First-principles data

When Rb<sub>2</sub>Ga<sub>2</sub>PbSn (P4mm) is calculated with DFT-r2SCAN, the volume of the conventional unit cell is 200.3 Å³ and the number of atoms in the cell is 6.
When MoNbSe<sub>4</sub> (P-6m2) is calculated with PBE+D3(BJ), the unit-cell volume is 122.0 Å³ and the number of atoms in the cell is 6.
When ZrInSn (Cmcm) is calculated with DFT-r2SCAN, the volume of the conventional unit cell is 272.5 Å³, the number of atoms in the cell is 12 and the volume per atom is 22.71 Å³.
We ran r2SCAN+rVV10 on Rb<sub>3</sub>BS<sub>3</sub> (P2<sub>1</sub>/c) and found that its conventional cell volume (Z = 4) is 813.1 Å³ and its volume per atom is 29.04 Å³.
When Hg<sub>2</sub>Zn<sub>4</sub>SeTe<sub>5</sub> (P3m1) is calculated with DFT-PBEsol, the volume of the conventional unit cell (12 atoms) is 349.1 Å³.
When WOBr<sub>3</sub> (C2/m) is calculated with DFT-r2SCAN, the unit-cell volume (Z = 4) is 539.4 Å³.
When Y<sub>2</sub>Lu<sub>2</sub>O (P4/mmm) is calculated with DFT-r2SCAN, the cell volume V is 117.2 Å³ and the number of atoms in the cell is 5.
We ran DFT-r2SCAN on Ta<sub>3</sub>WB<sub>3</sub> (R3m) and found that its volume of the unit cell (hexagonal axes) is 270.9 Å³ and its number of atoms in the cell is 21.
We ran DFT (LDA) on cubic perovskite KNbO<sub>3</sub> and found that its volume of the conventional unit cell is 62.10 Å³ and its number of atoms in the cell is 5.
We ran DFT-r2SCAN on Ba<sub>3</sub>In<sub>2</sub>Ge<sub>4</sub> (C2/m) and found that its unit cell volume (Z = 2) is 547.9 Å³ and its volume per atom is 30.44 Å³.
When Fe<sub>5</sub>Pt<sub>4</sub>Mn (P4/mmm) is calculated with MACE-MPA-0 (machine-learned potential), the cell volume V (10 atoms) is 135.3 Å³ and the volume per atom is 13.53 Å³.
When TaRu11 (R32) is calculated with GFN1-xTB (tight binding), the volume of the conventional unit cell (hexagonal axes, 36 atoms) is 505.9 Å³ and the volume per atom is 14.05 Å³.
We ran PET-OMAD-S (machine-learned potential) on CuSiBiS (R3m) and found that its volume of the unit cell (hexagonal axes) is 269.6 Å³ and its number of atoms in the cell is 12.
We ran r2SCAN+rVV10 on Y<sub>3</sub>Sb<sub>2</sub>S (Immm) and found that its unit-cell volume is 320.3 Å³ and its number of formula units Z is 2.
When C<sub>8</sub>H<sub>4</sub>N<sub>2</sub>Se<sub>2</sub> (P2<sub>1</sub>/c) is calculated with r2SCAN+D3(BJ), the unit-cell volume is 393.2 Å³ and the number of atoms in the cell is 32.
We ran DFT-PBEsol on InAl<sub>2</sub>PSb<sub>2</sub> (Cm) and found that its conventional cell volume (Z = 2) is 330.4 Å³.